Simulation summary

According to r²SCAN+rVV10, amorphous silicon (2.378 g/cc) (remark: a learned potential made the glass) has an isotropic pressure of 2.1 GPa.